orthorhombic Cu2SiTe3 (No. 36), temperature: 300, mass of: Cu, mass: 107.9 by Boltzmann equation in r²SCAN+rVV10, with Cu's mass set to 107.9 => relative coherence contribution to the lattice thermal conductivity at room temperature (BTE, r2SCAN, one element's mass changed) 1.37 %, relative weight of four-phonon processes in the scattering of heat-conducting phonons at room temperature after changing the mass of one atomic species (r2SCAN Boltzmann transport) 11.5 %, mean free path above which phonons carry half of the heat at room temperature (Boltzmann transport equation, r²SCAN, altered mass for one element) 198.5 nm, r2SCAN phonon thermal conductivity in the a direction at room temperature from Boltzmann transport theory with one element's mass artificially altered 5.02 W/(m K), κL along b at room temperature (r2SCAN, phonon BTE, modified mass for one element) 4.82 W/(m K), lattice thermal conductivity along the c axis at room temperature (BTE, r2SCAN, one element's mass modified) 5.21 W/(m K)
MgZn2S3 (Cmc21), temperature: 300, mass of: Mg, mass: 65.4 by Boltzmann equation in r²SCAN, with Mg's mass set to 65.4 => relative coherence contribution to the lattice thermal conductivity at room temperature (BTE, r2SCAN, one element's mass changed) 1.05 %, relative weight of four-phonon processes in the scattering of heat-conducting phonons at room temperature after changing the mass of one atomic species (r2SCAN Boltzmann transport) 17.4 %, mean free path above which phonons carry half of the heat at room temperature (Boltzmann transport equation, r²SCAN, altered mass for one element) 280.8 nm, r2SCAN phonon thermal conductivity in the a direction at room temperature from Boltzmann transport theory with one element's mass artificially altered 24.06 W/(m K), κL along b at room temperature (r2SCAN, phonon BTE, modified mass for one element) 25.30 W/(m K), lattice thermal conductivity along the c axis at room temperature (BTE, r2SCAN, one element's mass modified) 24.26 W/(m K)
trigonal O6SrTeZr (No. 149), temperature: 300, grain: 20, mass of: Sr, mass: 24.3 by Boltzmann equation in r²SCAN, with Sr's mass set to 24.3 => relative coherence contribution to the lattice thermal conductivity at room temperature (BTE, r2SCAN, one element's mass changed) 3.89 %, relative weight of four-phonon processes in the scattering of heat-conducting phonons at room temperature after changing the mass of one atomic species (r2SCAN Boltzmann transport) 4.8 %, mean free path above which phonons carry half of the heat at room temperature (Boltzmann transport equation, r²SCAN, altered mass for one element) 30.3 nm, r2SCAN phonon thermal conductivity in the a direction at room temperature from Boltzmann transport theory with one element's mass artificially altered 7.29 W/(m K), κL along b at room temperature (r2SCAN, phonon BTE, modified mass for one element) 7.29 W/(m K), lattice thermal conductivity along the c axis at room temperature (BTE, r2SCAN, one element's mass modified) 3.68 W/(m K)
Zn4SeS3 (P-43m), temperature: 300, mass of: Se, mass: 32.1 by Boltzmann equation in r²SCAN+rVV10, with Se's mass set to 32.1 => relative coherence contribution to the lattice thermal conductivity at room temperature (BTE, r2SCAN, one element's mass changed) 1.20 %, relative weight of four-phonon processes in the scattering of heat-conducting phonons at room temperature after changing the mass of one atomic species (r2SCAN Boltzmann transport) 23.4 %, mean free path above which phonons carry half of the heat at room temperature (Boltzmann transport equation, r²SCAN, altered mass for one element) 311.6 nm, r2SCAN phonon thermal conductivity in the a direction at room temperature from Boltzmann transport theory with one element's mass artificially altered 32.79 W/(m K), κL along b at room temperature (r2SCAN, phonon BTE, modified mass for one element) 32.79 W/(m K), lattice thermal conductivity along the c axis at room temperature (BTE, r2SCAN, one element's mass modified) 32.79 W/(m K)